First-principles data

formula	symmetry	theory	ω_p [eV]	root mean square (RMS) electron velocity on the Fermi surface [×10⁵ m/s]	bulk resistivity × electron mean free path [×10⁻¹⁶ Ω m²]	smallest intraband plasma frequency [eV]	maximum plasma energy ħω_p [eV]	ρ × λ (best axis) [×10⁻¹⁶ Ω m²]
Sc11Ni4Al9	Cmmm	r2SCAN	2.68	3.24	24.6	1.50	3.93	12.9